The point defect Ta_Cr in L12 CrPt3 (Pm-3m) (substitution level 1/8) was studied in HSE (remark: doubtful: the run may have ended in a false, metastable or unconverged electronic or spin state), where its density of states within about 0.4 eV of the Fermi level equals 0.723 states/eV per atom, its spin polarisation near the Fermi level equals 28.63 %, its net spin moment of the cell equals 25.05 μB and its largest spin moment on one atom equals 3.687 μB.
As substituting for Se (site 4 of 4) in NbMoS2Se2 (Pm) (1 in 8) was studied in rVV10, where its density of states within about 0.4 eV of the Fermi level equals 0.433 states/eV per atom.
ZrTiAl6 (I4mm) (1 + 1 superlattice) was studied in r2SCAN+rVV10, where its density of states within about 0.4 eV of the Fermi level equals 0.294 states/eV per atom.
Within HSE12s, D022 VAl3 is found to have a density of states within about 0.4 eV of the Fermi level of 0.204 states/eV per atom.